Calculated properties

| Compound | Space group | Theory | Unit-cell volume [Å³] | Number of formula units Z |
|---|---|---|---|---|
| Zr4InGa | C2/m | HSE06 | 257.4 | 2 |